When Ag5AuSn2 [Pbam] is calculated with DFT (r2SCAN), the absorptive part of the interband relative permittivity at 3 eV is 8.3 and the absorptive part of the interband relative permittivity at 5 eV is 4.5. When Ba2CuF6 [Cmce] is calculated with r²SCAN+U, the bulk modulus is 60 GPa. We ran r²SCAN+rVV10 on Cs6Cd2O5 [Cm] and found that its volume is 26.9 Å^3/atom. When Cs4RhO4 [I4/m] is calculated with r²SCAN+rVV10, the volume is 23.8 Å^3/atom. When holes in LiSr3NbO6 [R-3c] is calculated with HSE06+SOC, the absolute Seebeck coefficient S(T = 300 K) at doping level N = 1e+18 cm⁻³ is 716 uV/K, the absolute Seebeck coefficient S(T = 300 K) at doping level N = 1e+19 cm⁻³ is 517 uV/K, the absolute Seebeck coefficient S(T = 300 K) at doping level N = 1e+20 cm⁻³ is 321 uV/K and the absolute Seebeck coefficient S(T = 300 K) at doping level N = 1e+21 cm⁻³ is 139 uV/K. We ran r²SCAN+rVV10 on the (10-11) facet of NF3 [P-3] and found that its surface ionization potential is 8.76 eV. When Cu4W3MoO16 [P1] is calculated with r²SCAN+U, the mean Bader atomic volume of copper is 9.2 Å^3, the mean Bader atomic volume of tungsten is 8.9 Å^3, the mean Bader atomic volume of molybdenum is 8.8 Å^3 and the mean Bader atomic volume of oxygen is 12.2 Å^3. When LaY3O6 [Ia-3] is calculated with DFT (r2SCAN), the enthalpy of formation is -3.80 eV per atom. When ZnAl2S4(100) contacted by Pd(100) is calculated with r²SCAN+rVV10 with HSE06 band edges (remark: this method failed a lab check: a barrier's change between two metals on one substrate), the E_c − E_F at the interface is 1.35 eV and the E_F − E_v at the interface is 2.06 eV. We ran DFT (r2SCAN) on CaScAu2 [P4/mmm] and found that its CIELAB lightness is 65, its colour parameter a* is 11, its color parameter b* is -3 and its CIE 1976 a,b chroma is 11. We ran r²SCAN+DMFT at 600 K with a fixed double counting, paramagnetic on Fe7CoRh6 [P4/mmm] and found that its PM-state E_gap (DMFT) is 0.0 eV, its largest equal-time local moment ⟨m_z²⟩^(1/2) from dynamical mean-field theory (DMFT) is 2.95 Bohr magnetons and its largest dynamically screened local magnetic moment along a single axis in the paramagnetic phase (DMFT) is 2.78 Bohr magnetons. We ran hybrid DFT (HSE06) on amorphous Sb16Te43.7Se40.3 (remark: a learned potential made the glass) and found that its calculated band gap E_g excluding band-tail states is 1.366 eV. When InHgGaF6 [P312] is calculated with PET-MAD-S 1.6 (machine-learned potential) (remark: without LO-TO splitting), the ω_max(Γ) is 507 cm⁻¹. We ran r²SCAN+rVV10 on CaLa4Se5 [I4/m] and found that its absorptive part of the interband relative permittivity at 0.5 eV is 31, its absorptive part of the interband relative permittivity at 0.75 eV is 7.6, its absorptive part of the interband relative permittivity at 1 eV is 3.7, its absorptive part of the interband relative permittivity at 1.25 eV is 2.2, its absorptive part of the interband relative permittivity at 1.5 eV is 1.9 and its absorptive part of the interband relative permittivity at 2 eV is 2.3. We ran DFT (r2SCAN) on MgCr6Ge6 [Amm2] and found that its max. atomic-sphere spin moment m_s is 2.79 Bohr magnetons. We ran DFT (PBEsol) on a (101) film of Sr2YCu3O6 (about 11 Å thick (on the ordered crystal's own axes)) and found that its cell length a is 3.763 Å, its unit-cell edge length b is 12.03 Å, its ⟨d_NN⟩ is 1.998 Å and its out-of-plane distance between the outermost atoms is 9.614 Å.